DFT results

crystal  space group  theory  remark  result
BaGaSb  P3m1  PBEsol  -  unit cell volume (Z = 1) 93.23 Å³; volume per atom 31.08 Å³
Ge5S3Te2  C2/m  PBEsol  -  unit cell volume 434.6 Å³; number of atoms in the cell 20
PdAuSn8  C222  PBE  -  unit cell volume (20 atoms) 522.3 Å³
Ag2MgO2  P41212  r²SCAN  -  unit cell volume 285.2 Å³; number of formula units Z 4
GaAlAs2Sb4  Cm  SevenNet-0 (machine-learned potential)  -  unit cell volume (16 atoms) 404.0 Å³
TlCuSe  P4/nmm  rev-vdW-DF2  -  unit cell volume 135.6 Å³; number of formula units Z 2
CaPdAgSn2  I-4m2  rMS-RPBEl  -  unit cell volume (Z = 2) 239.5 Å³
C16H8Br2P2O2  P21/c  rVV10  doubtful: the cells may differ in a second way, such as a distortion that only some of them made, so their differences needn't come from the stated change  unit cell volume 707.4 Å³; number of formula units Z 2
LiLuAg  P-62m  PBEsol  -  unit cell volume 182.8 Å³; number of atoms in the cell 9; volume per atom 20.32 Å³
Sr7Bi3O2  I4/mmm  r2SCAN+rVV10  -  unit cell volume (Z = 2) 711.1 Å³
Ba2TlNbO6  R-3  LDA  -  unit cell volume (hexagonal axes) 433.8 Å³; number of formula units Z 3; volume per atom 14.46 Å³
CsRb5Te3  Pnma  HSEsol  -  unit cell volume 1688 Å³; number of formula units Z 4
Ac2Ru2Al  Cmce  r²SCAN  -  unit cell volume (20 atoms) 474.4 Å³; volume per atom 23.72 Å³
CeHfO4  C2/c  r²SCAN  -  unit cell volume (Z = 4) 306.7 Å³
Ga3PAs2  P3m1  PBE  -  unit cell volume (6 atoms) 138.3 Å³
Cs2HgSe2  Pbam  PBEsol  -  unit cell volume (Z = 2) 397.1 Å³
ThRh2  P63/mmc  PBE  -  unit cell volume (Z = 2) 115.4 Å³
Ru6Zn4SiGe  C2/m  PBEsol  -  unit cell volume 314.4 Å³; number of formula units Z 2
SnPbSi6  R3m  LDA  -  unit cell volume (hexagonal axes) 560.7 Å³; number of formula units Z 3
Li2BaSbP  I4mm  PBEsol  -  unit cell volume 227.1 Å³; number of formula units Z 2
H4ScNF4  I4/mcm  CHGNet 0.3.0+D3(BJ) (machine-learned potential)  -  unit cell volume (Z = 4) 404.1 Å³
LaYCu4Si4  Cmmm  r²SCAN  -  unit cell volume 326.4 Å³; number of formula units Z 2
Rb2LiCuCl6  Fm-3m  r2SCAN+rVV10  -  unit cell volume 934.0 Å³; number of formula units Z 4
AgAuCuPSe4  I-4  MS-PBEl  -  unit cell volume 372.2 Å³; number of atoms in the cell 16